DFT results

Calculations on Al2NiRh (P3m1, No. 156) with OFR2 yield a volume of the unit cell of 53.69 Å³ and a number of atoms in the cell of 4.
With PET-MAD-S 1.6 (machine-learned potential), we obtain for Cu4HfSc (P4/mmm, No. 123) a volume of the unit cell of 89.73 Å³ and a number of atoms in the cell of 6.